formula & space group & system & method & remark & result \\
\hline
trigonal Ba1 Fe1 H8 Mg2 & P$\bar{3}$m1 & (10$\bar{1}$0) slab, d$_{slab}$ = 3.9 Å & r2SCAN & - & conduction band minimum below the vacuum level 1.85 eV \\
trigonal Cs1 F6 Ga1 Pb1 & P312 & - & r2SCAN & - & conduction-band density-of-states effective mass 1.1 m₀; effective density of states for electrons at room temperature 3.1e+19 per cm³; E$_{CB2}$ − E$_{CB1}$ 2.18 eV; m$_{h}$ 6.7 m₀; hole density-of-states effective mass 13 m₀; N$_{V}$ (300 K) 1.1e+21 per cm³ \\
Mo2N & I41/amd & +1.2% shear strain between [110] and [001] & r2SCAN & - & average nearest-neighbor distance 2.092 Å; minimum first-shell distance around N 2.092 Å; maximum first-shell bond length around nitrogen 2.133 Å \\
tetragonal Bi5 Ca8 Sb1 & I$\bar{4}$ & - & r2SCAN+rVV10 & - & Bi 6s orbital occupancy per atom 1.8; Bi 6s-band center vs. E$_{F}$ (occupied states) -9.98 eV; Bi 6p orbital occupancy per atom 4.7; Bi 6p-band center vs. E$_{F}$ (occupied states) -1.35 eV; Sb 5s orbital occupancy per atom 1.8; Sb 5s-band center vs. E$_{F}$ (occupied states) -8.38 eV \\
tetragonal Ca2 N2 Ni1 & I4/mmm & - & r2SCAN & - & V$_{zz}$ at the Ca nucleus 2.97 ×10²¹ V/m²; electric field gradient asymmetry η at the calcium nucleus 0.02; abs(C$_{Q}$) for Ca 2.93 MHz; max. NQR freq. (Ca) 0.628 MHz; V$_{zz}$ at the Ni nucleus -2.56 ×10²¹ V/m²; electric field gradient asymmetry η at the nickel nucleus 0.01 \\
monoclinic Co1 Ni3 Rh2 & C2/m & - & r2SCAN & - & density of states at the Fermi energy 1.01 per eV per atom \\
Sr2Rh3Ir2B4 & Fmmm & - & r2SCAN & - & bulk modulus 173 GPa \\
tetragonal Au5 Be1 Sb3 V1 & P4/mmm & - & r2SCAN+rVV10 & - & ΔE$_{f}$ 0.14 eV/atom \\
monoclinic F1 Li1 O4 Si1 Sr2 & P2$_{1}$/m & - & r2SCAN & - & electron–LO-phonon coupling constant α$_{e}$ 3.35; polaronic binding energy of a conduction electron 173 meV; electron polaron mass 1.0 m₀; hole–LO-phonon Fröhlich coupling α$_{h}$ 8.53; ⟨ħω_LO⟩ 49 meV \\
TlMgRuF6 & Cm & - & r2SCAN & - & ΔE$_{f}$ -2.55 eV/atom \\
orthorhombic Ag1 Au1 Ba1 Se2 & Cmme & - & HSE06 + SOC & - & intrinsic electron or hole concentration at 600 K 2e+14 per cm³; intrinsic electron or hole concentration at 900 K 2.4e+16 per cm³ \\
AgAl4 & I4/mmm & Pd substituting for Ag, 1 in 5 & WC & doubtful & DOS near E$_{F}$ (about ±0.4 eV) 0.325 states/eV per atom \\
hexagonal Ga3 Pd2 Sc3 & P$\bar{6}$2m & - & r2SCAN & - & mean Bader effective charge Q$_{B}$ of Sc 1.57 e; mean Bader effective charge Q$_{B}$ of Pd -1.47 e; mean Bader effective charge Q$_{B}$ of Ga -0.59 e \\
orthorhombic Ca1 S4 Y2 & Pnma & neutral missing Y atom (v$_{Y}$), Y-rich growth conditions, 4c site at fractional coordinates (0.35, 0.25, 0.3) & r2SCAN & - & defect formation energy without geometry optimisation 10.64 eV; change in total magnetic moment 1 μB \\
tetragonal Cd4 Mn1 S4 Se1 & I$\bar{4}$ & (100) slab, d$_{slab}$ = 18.3 Å & MACE-MPA-0 (machine-learned potential) & - & surface energy σ 0.64 J/m2 \\
tetragonal Ga1 Rh1 V2 & I4/mmm & (100) slab, d$_{slab}$ = 4.1 Å & HSE06 & doubtful: it includes the strain energy of another functional's geometry & surface energy σ 2.24 J/m2 \\